- In3GaSbAs3 (R3m): DFT-PBEsol formation energy from the elements -0.18 eV per atom
- ScTi2GaC (P4/mmm): DFT-r2SCAN plasma frequency 3.40 eV, square root of the mean-square Fermi velocity 3.47 ×10⁵ m/s, bulk resistivity × electron mean free path 14.9 ×10⁻¹⁶ Ω m², smallest intraband plasma frequency 3.31 eV, Drude plasma energy (maximum over directions) 3.57 eV, best-axis ρλ 14.1 ×10⁻¹⁶ Ω m²
- Ta2Mn3Be (R-3m): DFT-r2SCAN softest optical mode frequency at q = 0 (negative if unstable) 123.4 1/cm
- Hf6Al7 (R-3m): DFT-r2SCAN Hf 5d electron count per atom (filled states) 3.1, E_F-referenced center of mass of the occupied Hf 5d partial DOS -1.73 eV, Al 3p electron count per atom (filled states) 2.3, E_F-referenced center of mass of the occupied Al 3p partial DOS -3.58 eV
- Ga3PAs2 (Cmc21): DFT-PBEsol volume 21.7 Å³ per atom
- ThNF (R-3m): DFT-HSE06 electronic part of the relative permittivity (ε_el) 4.64, RI 2.15, birefringence 0.244, electronic zero-frequency reflectivity R(0) 0.134, electronic polarisability 6.17 Å³ per formula unit
- Ag2HgSiSeS3 (Cm): HSE06 + SOC intrinsic carrier density at 900 K 1.3e+16 cm^-3
- La3Rh2CdGa2 (Amm2): DFT (LDA) (remark: without LO-TO splitting) ω_max(Γ) 187 1/cm
- Fe7Mn (Pmmm): DFT-r2SCAN v_L (polycrystal) 5.649 km s⁻¹, shear sound speed (polycrystalline) 2.952 km s⁻¹, θ_D^el 427.7 K
- CaCu3Se3 (R-3): DFT-r2SCAN CIELAB lightness L* 48, a* coordinate in CIELAB color space 0.00, CIELAB yellow-blue coordinate b* -10, chroma in the CIE L*a*b* colour space 10
- CaZnS2 (P3m1): DFT-r2SCAN modulus of elasticity in shear 26 GPa, modulus of elasticity in tension 69 GPa
- Ir2FeGa (P4/mmm): DFT-r2SCAN Ga 4p electron count per atom (filled states) 2.3, E_F-referenced center of mass of the occupied Ga 4p partial DOS -5.34 eV